At the r²SCAN+U level, CaCoPoO₅ (space group C2/c) shows a Néel temperature TN of 42 K, a mean-field transition temperature TMF of 55 K, a Curie–Weiss temperature of -29 K, an energy width of the spin-wave spectrum of 12 meV, a maximum magnon velocity of 4.7 km/s and a lowest spin-wave speed c_min of 2.9 km/s. At the r2SCAN meta-GGA level, ScAl (space group P4/mmm) shows a Néel temperature TN of 130 K, a mean-field transition temperature TMF of 185 K, a Curie–Weiss temperature of 105 K and an energy width of the spin-wave spectrum of 513 meV. According to r2SCAN meta-GGA, ZrV₂Ga₄ (space group I4/mmm) (remark: The state that began with all its spins parallel has lost its moments, and lies 106 meV per spin above this order in r2SCAN, which is far less than parallel spins do in the model. So its spins don't follow the model, and none of these values can be relied on) has a Néel temperature TN of 1000 K, a mean-field transition temperature TMF of 1450 K, a Curie–Weiss temperature of -707 K, an energy width of the spin-wave spectrum of 991 meV and a lowest spin-wave speed c_min of 200 km/s. At the r²SCAN+U level, Rb₄Mn₃F₁₀ (space group I4/mmm) shows a Néel temperature TN of 56 K, a mean-field transition temperature TMF of 97 K, a Curie–Weiss temperature of -103 K, an energy width of the spin-wave spectrum of 11 meV and a maximum magnon velocity of 4.0 km/s. According to r2SCAN meta-GGA, Mo2CoRu (space group I4/mmm) has a Néel temperature TN of 186 K and a mean-field transition temperature TMF of 221 K. At the r2SCAN meta-GGA level, ScCoH₃ (space group Cmcm) shows a Néel temperature TN of 287 K, a mean-field transition temperature TMF of 616 K, a Curie–Weiss temperature of -639 K, an energy width of the spin-wave spectrum of 482 meV and a maximum magnon velocity of 230 km/s. According to r2SCAN meta-GGA, Ba₂MnZrS₅ (space group Cmc2₁) has a Néel temperature TN of 35 K, a mean-field transition temperature TMF of 205 K, a Curie–Weiss temperature of -205 K, an energy width of the spin-wave spectrum of 22 meV and a maximum magnon velocity of 13 km/s. At the r²SCAN+U+rVV10 level, Fr2NiO2 (space group I4/mmm) shows a Néel temperature TN of 6.1 K, a mean-field transition temperature TMF of 14 K, a Curie–Weiss temperature of -21 K, an energy width of the spin-wave spectrum of 4.6 meV and a maximum magnon velocity of 3.1 km/s.